Calculated properties

PET-OMAD-S (machine-learned potential) predicts that Nb3Ti2Si3 in P63/mcm has a G_VRH of 57.10 GPa, a polycrystalline Young's modulus (Hill) of 152.7 GPa, a C11 of 271.0 GPa, a C12 of 155.9 GPa, a C13 of 70.73 GPa and a C33 of 280.8 GPa.

PBEsol gives antiperovskite Sc₃InC in #221 a G_VRH of 87.76 GPa, a polycrystalline Young's modulus (Hill) of 206.1 GPa, a C11 of 230.7 GPa, a C12 of 42.81 GPa, a C44 of 83.85 GPa and a ν_H of 0.174.

PET-MAD-S 1.6 (machine-learned potential) gives hexagonal NbTaRuC in #187 a G_VRH of 79.41 GPa, a polycrystalline Young's modulus (Hill) of 214.7 GPa, a C11 of 387.6 GPa, a C12 of 122.2 GPa, a C13 of 183.0 GPa and a C33 of 450.2 GPa.

PET-OMAD-S (machine-learned potential) predicts that cubic SrTl in #221 has a G_VRH of 10.96 GPa, a polycrystalline Young's modulus (Hill) of 28.96 GPa, a C11 of 31.26 GPa, a C12 of 24.80 GPa, a C44 of 23.23 GPa and a ν_H of 0.321.